First-principles data

According to GGA-PBE, Co2NiPtB2 (Fmm2) (remark: another spin order may be lower) has a magnetic moment per formula unit of 1.58 μB.
According to GGA-PBEsol, intermetallic Mo$_2$Co$_3$Pt$_2$Ni (No. 119) has a magnetic moment per formula unit of 0.34 μB.
At the r2SCAN+rVV10 level, the lithium thallium lanthanum chloride LiTl$_2$LaCl$_6$ (No. 225) shows a net magnetic moment of 0.00 μB/formula unit.
According to HSE, intermetallic Fe$_3$PtNi$_{12}$ (No. 123) has a net moment of 20.35 μB per formula unit.